Simulation summary

Crystal & Space group & Case & measured & Theory & Remark & Theoretical smallest direct gap [eV] \\
\hline
Al3AsGaSb3 & P3m1, trigonal & - & - & revM06 & - & 1.637 \\
GeSi2 & C2/m, monoclinic & - & - & DFT-HSE06 & - & 1.630 \\
HfSSe & P3m1, trigonal & at 1.5 GPa & - & GLLB-SC & - & 1.756 \\
HfS4Zr & C2/c, monoclinic & - & - & rev-vdW-DF2 & - & 0.932 \\
Ba3Hf2O7 & I4/mmm, tetragonal & - & - & GW (G0W0@r²SCAN) & - & 5.172 \\
WTe2 & R3m & -1.5% biaxial strain in the (0001) plane & - & TASK & - & 1.413 \\
Ba2O6TaTl & Fm-3m, cubic & - & - & DFT-PBEsol & - & 2.753 \\
Al2As2InP & P3m1, trigonal & under uniaxial strain of -1% in the [0001] direction & - & DFT (LDA) & - & 0.854 \\
C17H15NO4 & P1, triclinic & (001)-plane biaxial strain: +2% & - & HSE06+D3(BJ) & - & 3.381 \\
Cl2I2PbSn & P-1, triclinic & - & - & r²SCAN+rVV10 & - & 2.624 \\
Ba3OS4Si & R3m, rhombohedral & - & - & DFT-r2SCAN & - & 3.312 \\
YGaV2O8 & I-4 & on the lattice of YScV2O8 & - & DFT-HSE06 & - & 3.251 \\
In2Al3P5 & Imm2 & on the lattice of In2Al3As5 & - & DFT-HSE06 & - & 2.074 \\
HgSeSnTe & P6_3mc, hexagonal & - & - & LAK & - & 0.609 \\
Fr2LiNaSe2 & P-4m2, tetragonal & fixed Fr2NaLiTe2 cell & - & DFT-HSE06 & - & 2.223 \\
Al2As3Ga4P3 & Pm, monoclinic & - & - & HSE06@PBE & - & 2.031 \\
Al3Ga4In3P4Sb6 & Cm, monoclinic & at 1.5 GPa & - & DFT-PBEsol & doubtful: the gap is so narrow that the bands may be crossed or inverted & 0.065 \\
CsPSr & P4/nmm, tetragonal & - & - & DFT-PBEsol & - & 1.349 \\
GeSe2 & Fdd2, orthorhombic & [100]–[010] shear strain: +1.8% & unstrained GeSe2 (P21/c): band gap = 2.5 eV (crystalline) & DFT-PBEsol & - & 1.462 \\
AlGaN2 & Cm, monoclinic & - & - & evGW@r²SCAN & - & 4.989 \\
Cu2S3SeSiSr & P1, triclinic & - & - & TASK & - & 2.397 \\
BeCd2O3 & Cmc21 & (110) surface, 10.0 Å film & - & DFT-HSE06 & - & 1.886 \\
MgNOSc & P4/mmm, tetragonal & at 2.5 GPa & - & HSEsol & - & 1.859 \\
KTlSe3 & Cmc21 & (110) surface, 12.0 Å film & - & DFT-HSE06 & - & 1.731 \\